{"compound": "thorium mercury telluride Th2HgTe", "space_group": "#225", "method": "r²SCAN+rVV10", "energy of formation [eV per atom]": -0.61}
{"compound": "Pb2OF2", "space_group": "#65", "method": "SevenNet-l3i5 (machine-learned potential)", "energy of formation [eV per atom]": -1.74}
{"compound": "cesium thallium iron fluoride Cs2TlFeF6", "space_group": "#225", "method": "r²SCAN+U", "energy of formation [eV per atom]": -2.73}
{"compound": "intermetallic ZrNiGa2", "space_group": "#63", "method": "r²SCAN", "energy of formation [eV per atom]": -0.64}